First-principles data

According to r2SCAN+rVV10, triclinic C24H32Cl2N8O2Pt [#2] has a me* of 3.80 m₀.
According to rSCAN, trigonal Sc2O2Se [#164] has a me* of 0.77 m₀.
At the r2SCAN+rVV10 level, orthorhombic AgGdSrSe2S [#63] shows a me* of 0.82 m₀.
According to DFT-r2SCAN, Y2Ag2S2TeSe [P1] has a me* of 0.44 m₀.
According to r2SCAN+rVV10, triclinic C10H14O3Se [#2] has a me* of 15.00 m₀.
According to r2SCAN+rVV10, cubic rubidium copper indium chloride (Rb2CuInCl6) [#225] has a me* of 0.27 m₀.
At the DFT-PBEsol level, Li2BaSiS4 [I-42m] shows a me* of 0.43 m₀.
At the r2SCAN+U level, orthorhombic lead manganese oxide (Pb2Mn2O5) [#62] shows a me* of 0.78 m₀.
According to DFT-r2SCAN, tetragonal rubidium indium hydride (RbInH4) [#88] has a me* of 0.50 m₀.
According to DFT-PBEsol, cubic barium strontium gold antimonide (BaSrAuSb) [#216] has a me* of 0.14 m₀.
At the DFT-r2SCAN level, monoclinic ruthenium osmium antimonide (RuOsSb4) [#10] shows a me* of 0.74 m₀.
At the DFT-PBEsol level, monoclinic AuBS2 [#4] (remark: doubtful) shows a me* of 0.69 m₀.